First-principles data

Compound & Symmetry & System & Method & Mean Hubbard parameter U from linear-response calculations [eV] & Average metal–ligand intersite Hubbard V from linear response [eV] & d character of the VBM (PBEsol+U+V) [%] \\
\hline
Ba$_2$O$_{13}$Ti$_6$ & C2/m, No. 12 & element: Ti & PBEsol+U+V & 5.93 & 1.24 & 72 \\